DFT results

According to PET-MAD-S 1.6 (machine-learned potential), Ba2Au3Ge (space group Pmm2) has a cell volume V (Z = 1) of 169.2 Å³.
According to r2SCAN+rVV10, CrTeCl (space group P3m1, No. 156) has a cell volume V of 74.19 Å³ and a number of atoms in the cell of 3.